{"compound": "amorphous SiB0.754 (density 2.171 g/cm³)", "method": "r2SCAN+rVV10", "remark": "a learned potential made the glass", "k_min(300 K) in the Cahill-Pohl model [W/(m·K)]": 1.2, "high-temperature limit of the Cahill-Pohl minimum thermal conductivity [W/(m·K)]": 1.6, "vL [km s⁻¹]": 8.16, "shear sound velocity [km s⁻¹]": 4.95}
{"compound": "amorphous N54Si46 at 2.994 g/cm³", "method": "r2SCAN+rVV10", "remark": "a learned potential made the glass", "k_min(300 K) in the Cahill-Pohl model [W/(m·K)]": 1.6, "high-temperature limit of the Cahill-Pohl minimum thermal conductivity [W/(m·K)]": 2.4, "vL [km s⁻¹]": 10.2, "shear sound velocity [km s⁻¹]": 5.93}
{"compound": "Hf-Ge-O glass (cation ratio Hf:Ge = 93:7)", "method": "r2SCAN+rVV10", "remark": "a learned potential made the glass", "k_min(300 K) in the Cahill-Pohl model [W/(m·K)]": 0.87, "high-temperature limit of the Cahill-Pohl minimum thermal conductivity [W/(m·K)]": 0.96, "vL [km s⁻¹]": 4.53, "shear sound velocity [km s⁻¹]": 2.38}
{"compound": "amorphous GeSbSe (atomic ratio Ge:Sb:Se = 18:17:65)", "method": "r2SCAN+rVV10", "remark": "a learned potential made the glass; its conductivities tend to be high", "k_min(300 K) in the Cahill-Pohl model [W/(m·K)]": 0.26, "high-temperature limit of the Cahill-Pohl minimum thermal conductivity [W/(m·K)]": 0.26, "vL [km s⁻¹]": 2.22, "shear sound velocity [km s⁻¹]": 1.17}
{"compound": "amorphous SiCNO (atomic ratio Si:C:N:O = 26:53:14:7, density 2.955 g/cm³)", "method": "r2SCAN+rVV10", "remark": "a learned potential made the glass", "k_min(300 K) in the Cahill-Pohl model [W/(m·K)]": 1.7, "high-temperature limit of the Cahill-Pohl minimum thermal conductivity [W/(m·K)]": 2.8, "vL [km s⁻¹]": 10.6, "shear sound velocity [km s⁻¹]": 5.99}
{"compound": "amorphous InGeSe (atomic ratio In:Ge:Se = 13:22:65)", "method": "r2SCAN+rVV10", "remark": "a learned potential made the glass; its conductivities tend to be high", "k_min(300 K) in the Cahill-Pohl model [W/(m·K)]": 0.29, "high-temperature limit of the Cahill-Pohl minimum thermal conductivity [W/(m·K)]": 0.30, "vL [km s⁻¹]": 2.44, "shear sound velocity [km s⁻¹]": 1.32}
{"compound": "amorphous Hf19.3Si14O66.7", "method": "r2SCAN+rVV10", "remark": "a learned potential made the glass", "k_min(300 K) in the Cahill-Pohl model [W/(m·K)]": 0.91, "high-temperature limit of the Cahill-Pohl minimum thermal conductivity [W/(m·K)]": 1.0, "vL [km s⁻¹]": 4.80, "shear sound velocity [km s⁻¹]": 2.61}
{"compound": "amorphous Al–Zr–Ta–Nb–O (12.7 at.% Al, 8 at.% Zr, 7 at.% Ta, 5.7 at.% Nb and 66.7 at.% O)", "method": "r2SCAN+rVV10", "remark": "a learned potential made the glass", "k_min(300 K) in the Cahill-Pohl model [W/(m·K)]": 1.1, "high-temperature limit of the Cahill-Pohl minimum thermal conductivity [W/(m·K)]": 1.2, "vL [km s⁻¹]": 5.66, "shear sound velocity [km s⁻¹]": 3.09}
{"compound": "amorphous SiSbTeSe (atomic ratio Si:Sb:Te:Se = 20:28:30:22)", "method": "r2SCAN+rVV10", "remark": "a learned potential made the glass; its conductivities tend to be high", "k_min(300 K) in the Cahill-Pohl model [W/(m·K)]": 0.25, "high-temperature limit of the Cahill-Pohl minimum thermal conductivity [W/(m·K)]": 0.26, "vL [km s⁻¹]": 2.30, "shear sound velocity [km s⁻¹]": 1.24}
{"compound": "amorphous Hf53Zr34Ti13 oxide", "method": "r2SCAN+rVV10", "remark": "a learned potential made the glass", "k_min(300 K) in the Cahill-Pohl model [W/(m·K)]": 0.96, "high-temperature limit of the Cahill-Pohl minimum thermal conductivity [W/(m·K)]": 1.1, "vL [km s⁻¹]": 5.06, "shear sound velocity [km s⁻¹]": 2.60}
{"compound": "amorphous AsSbTeSe (atomic ratio As:Sb:Te:Se = 22:22:32:24)", "method": "r2SCAN+rVV10", "remark": "a learned potential made the glass; its conductivities tend to be high", "k_min(300 K) in the Cahill-Pohl model [W/(m·K)]": 0.26, "high-temperature limit of the Cahill-Pohl minimum thermal conductivity [W/(m·K)]": 0.26, "vL [km s⁻¹]": 2.25, "shear sound velocity [km s⁻¹]": 1.21}
{"compound": "amorphous Hf–Al–O–N (31.9 at.% Hf, 3.5 at.% Al, 55.5 at.% O and 9 at.% N)", "method": "r2SCAN+rVV10", "remark": "a learned potential made the glass", "k_min(300 K) in the Cahill-Pohl model [W/(m·K)]": 0.90, "high-temperature limit of the Cahill-Pohl minimum thermal conductivity [W/(m·K)]": 1.0, "vL [km s⁻¹]": 4.64, "shear sound velocity [km s⁻¹]": 2.47}
{"compound": "amorphous Zr76Si24 oxynitride with 32% N", "method": "r2SCAN+rVV10", "remark": "a learned potential made the glass", "k_min(300 K) in the Cahill-Pohl model [W/(m·K)]": 1.1, "high-temperature limit of the Cahill-Pohl minimum thermal conductivity [W/(m·K)]": 1.3, "vL [km s⁻¹]": 6.19, "shear sound velocity [km s⁻¹]": 3.27}
{"compound": "amorphous Zn–Mg–Hf–In–O (20.6 at.% Zn, 12.5 at.% Mg, 9.4 at.% Hf, 2.2 at.% In and 55.3 at.% O)", "method": "r2SCAN+rVV10", "remark": "a learned potential made the glass", "k_min(300 K) in the Cahill-Pohl model [W/(m·K)]": 0.95, "high-temperature limit of the Cahill-Pohl minimum thermal conductivity [W/(m·K)]": 1.1, "vL [km s⁻¹]": 5.00, "shear sound velocity [km s⁻¹]": 2.58}
{"compound": "amorphous GeTeSe (atomic ratio Ge:Te:Se = 24:11:65)", "method": "r2SCAN+rVV10", "remark": "a learned potential made the glass; its conductivities tend to be high", "k_min(300 K) in the Cahill-Pohl model [W/(m·K)]": 0.24, "high-temperature limit of the Cahill-Pohl minimum thermal conductivity [W/(m·K)]": 0.24, "vL [km s⁻¹]": 2.06, "shear sound velocity [km s⁻¹]": 1.11}
{"compound": "amorphous GeTe (atomic ratio Ge:Te = 31:69)", "method": "r2SCAN+rVV10", "remark": "a learned potential made the glass; its conductivities tend to be high", "k_min(300 K) in the Cahill-Pohl model [W/(m·K)]": 0.25, "high-temperature limit of the Cahill-Pohl minimum thermal conductivity [W/(m·K)]": 0.25, "vL [km s⁻¹]": 2.24, "shear sound velocity [km s⁻¹]": 1.23}